compound & symmetry & case & theory & remark & result \\
\hline
Zn$_{3}$Li$_{4}$Ge & P-4m2 & wavelength: 633, thickness: 10 & PBEsol, for the best-conducting or the mean polarisation & above a zero of ε1 at 1.99 eV that is too damped to count & lowest plasmon energy for the electric field along the most conductive direction or averaged over directions 12.36 eV \\
TlPbTe2F2 & P4mm & - & r²SCAN+rVV10, for the best-conducting or the mean polarisation & above a zero of ε1 at 2.99 eV that is too damped to count & lowest plasmon energy for the electric field along the most conductive direction or averaged over directions 11.35 eV \\
Ga$_{3}$MgBa$_{2}$ & Cm & - & r²SCAN, for the best-conducting or the mean polarisation & - & lowest plasmon energy for the electric field along the most conductive direction or averaged over directions 10.79 eV \\
Au3InSb2 & P-62m & - & r²SCAN+rVV10, for the best-conducting or the mean polarisation & - & lowest plasmon energy for the electric field along the most conductive direction or averaged over directions 12.23 eV \\
BiO & R-3m & wavelength: 633, thickness: 10 & r²SCAN, for the best-conducting or the mean polarisation & - & lowest plasmon energy for the electric field along the most conductive direction or averaged over directions 9.84 eV; photon energy at which the interband ε$_{2}$ reaches 1 for the best-conducting or the mean polarization 1.22 eV \\
Al$_{2}$GaRu$_{2}$ & I4/mmm & wavelength: 633, thickness: 10 & r²SCAN, for the best-conducting or the mean polarisation & - & lowest plasmon energy for the electric field along the most conductive direction or averaged over directions 1.27 eV \\
Pd$_{2}$LuCa & Fm-3m & - & r²SCAN, for the best-conducting or the mean polarisation & - & lowest plasmon energy for the electric field along the most conductive direction or averaged over directions 10.60 eV \\
AcGeTe$_{4}$ & Pmn2$_{1}$ & wavelength: 633, thickness: 10 & r²SCAN+D4, for the best-conducting or the mean polarisation & - & lowest plasmon energy for the electric field along the most conductive direction or averaged over directions 15.52 eV \\
TiHfCCl$_{2}$ & P-3m1 & - & r²SCAN+rVV10, for the best-conducting or the mean polarisation & - & lowest plasmon energy for the electric field along the most conductive direction or averaged over directions 5.12 eV \\
GaMgLi & Pnma & - & r²SCAN, for the best-conducting or the mean polarisation & - & lowest plasmon energy for the electric field along the most conductive direction or averaged over directions 12.56 eV \\
AlB2-type Ga$_{2}$Ca & - & - & r²SCAN, for the best-conducting or the mean polarisation & - & lowest plasmon energy for the electric field along the most conductive direction or averaged over directions 13.06 eV \\
Rh$_{2}$LuLi & Fm-3m & wavelength: 633, thickness: 10 & PBEsol, for the best-conducting or the mean polarisation & - & lowest plasmon energy for the electric field along the most conductive direction or averaged over directions 11.11 eV \\
klockmannite CuSe & P63/mmc & - & r²SCAN, for the best-conducting or the mean polarisation & - & lowest plasmon energy for the electric field along the most conductive direction or averaged over directions 1.60 eV \\
Pd$_{2}$TiMg & Fm-3m & - & r²SCAN, for the best-conducting or the mean polarisation & above a zero of ε1 at 2.06 eV that is too damped to count & lowest plasmon energy for the electric field along the most conductive direction or averaged over directions 9.99 eV \\
AuMg$_{2}$Ca & Pnma & - & r²SCAN, for the best-conducting or the mean polarisation & above a zero of ε1 at 4.70 eV that is too damped to count & lowest plasmon energy for the electric field along the most conductive direction or averaged over directions 10.27 eV \\
MgInN & P4/nmm & - & r²SCAN+rVV10, for the best-conducting or the mean polarisation & - & lowest plasmon energy for the electric field along the most conductive direction or averaged over directions 12.86 eV \\
Li$_{3}$Ge & Fm-3m & wavelength: 555, thickness: 10 & PBEsol, for the best-conducting or the mean polarisation & - & lowest plasmon energy for the electric field along the most conductive direction or averaged over directions 2.17 eV \\
Al$_{5}$GaPd$_{3}$ & P3m1 & - & r²SCAN, for the best-conducting or the mean polarisation & above a zero of ε1 at 2.84 eV that is too damped to count & lowest plasmon energy for the electric field along the most conductive direction or averaged over directions 16.61 eV \\
HgCaLi & P-6m2 & wavelength: 633, thickness: 10 & PBEsol, for the best-conducting or the mean polarisation & - & lowest plasmon energy for the electric field along the most conductive direction or averaged over directions 3.36 eV \\
Sc4S5 & I4/m & - & r²SCAN, for the best-conducting or the mean polarisation & - & lowest plasmon energy for the electric field along the most conductive direction or averaged over directions 1.75 eV \\
SrAl6Si4 & R-3c & wavelength: 350, thickness: 10 & PBEsol, for the best-conducting or the mean polarisation & - & lowest plasmon energy for the electric field along the most conductive direction or averaged over directions 14.83 eV \\
Ba3N & P63/mcm & - & r²SCAN+D3, for the best-conducting or the mean polarisation & - & lowest plasmon energy for the electric field along the most conductive direction or averaged over directions 1.94 eV \\
Li3Ba2BiTe3 & Pmm2 & - & r²SCAN+rVV10, for the best-conducting or the mean polarisation & - & lowest plasmon energy for the electric field along the most conductive direction or averaged over directions 1.99 eV \\
PtLu & Pm-3m & wavelength: 633, thickness: 10 & PBEsol, for the best-conducting or the mean polarisation & above a zero of ε1 at 2.71 eV that is too damped to count & lowest plasmon energy for the electric field along the most conductive direction or averaged over directions 11.28 eV \\